Q: What does r2SCAN+rVV10 give for La4GeSbS2 (P2/m, #10)?
A: The Re εr at 633 nm wavelength is 5.6 and the ε″(633 nm) is 6.5.

Q: What does r2SCAN give for MoRhP (P-62m)?
A: The Re εr at 633 nm wavelength is -1.7 and the ε″(633 nm) is 26.

Task: estimate the r2SCAN result for YScPd4Ga2 (P-6m2, #187).
Answer: Re εr at 633 nm wavelength -3.3 and ε″(633 nm) 9.1

Q: What does r2SCAN give for Y5AlSi5 (Cmcm, #63)?
A: The Re εr at 633 nm wavelength is 7.1 and the ε″(633 nm) is 18.

Q: What does r2SCAN give for Li3Sn2 (P2_1/m, #11)?
A: The Re εr at 633 nm wavelength is -1.2 and the ε″(633 nm) is 18.

Task: estimate the r2SCAN+rVV10 result for In3Te (R-3m, #166).
Answer: Re εr at 633 nm wavelength -15 and ε″(633 nm) 27

Task: estimate the r2SCAN result for Rh8Pt2Sn (C2/m).
Answer: Re εr at 633 nm wavelength -28 and ε″(633 nm) 29

Q: What does r2SCAN give for SrPt2Zn9 (I4_1/amd, #141)?
A: The Re εr at 633 nm wavelength is -12 and the ε″(633 nm) is 20.

Q: What does r2SCAN give for Sr2CuZnGa2 (Ibam, #72)?
A: The Re εr at 633 nm wavelength is -3.4 and the ε″(633 nm) is 22.

Q: What does r2SCAN give for CaCu2P2 (P4/nmm, #129)?
A: The Re εr at 633 nm wavelength is 4.6 and the ε″(633 nm) is 4.2.

Q: What does r2SCAN give for Ti2WGe6 (C222, #21)?
A: The Re εr at 633 nm wavelength is 14 and the ε″(633 nm) is 29.

Q: What does r2SCAN+rVV10 give for Cs3Ag2CaBr9 (P-3m1, #164)?
A: The Re εr at 633 nm wavelength is 0.29 and the ε″(633 nm) is 3.2.